Formula & Space group & System & Theory & Remark & Energy of formation [eV/atom] & lab value \\
\hline
Ni₂NbSi₂ & #139 & - & HSE06 & doubtful: it includes the strain energy of another functional's geometry & -0.65 & - \\
rock-salt EuS & - & - & HSE06 & - & -2.32 & formation enthalpy -106.7 kcal/mol (298 K) \\
Ir₂LaSb₂ & #129 & - & r2SCAN & - & -0.75 & - \\
Sr2Ir3CuSn4 & P-4m2 & - & r2SCAN & - & -0.46 & - \\
NiFe₃ & #223 & - & PET-OMat-S (machine-learned potential) & - & 0.05 & - \\
Au₃Hf & #59 & - & revTPSS & - & -0.50 & - \\
ZnCa₂Sb₂ & #62 & - & r2SCAN+rVV10 & - & -0.96 & - \\
AgAcOS & #129 & - & HSE06 & - & -2.12 & - \\
Zn2Sn2SbP3 & C2 & - & r2SCAN+rVV10 & - & -0.19 & - \\
HfTa2Nb & Immm & - & r2SCAN & - & 0.07 & - \\
TaHf₂Ca₃N₆ & #12 & - & SOGGA & doubtful: it includes the strain energy of another functional's geometry & -1.63 & - \\
zinc-blende HgSe & F-43m & - & PBE & - & -0.21 & formation enthalpy -57.011 kJ/mol (α, 298 K) \\
AgVP2O7 & P21/c & - & r2SCAN+U & - & -2.26 & - \\
sulvanite-type Cu3TaS4 & P-43m & - & HSEsol & - & -0.75 & - \\
Hf₂TiB₆ & #191 & - & LDA & - & -1.09 & - \\
In₃ZnAsSe₄ & #1 & P1 order with 39% unlike pairs & r2SCAN & - & -0.66 & - \\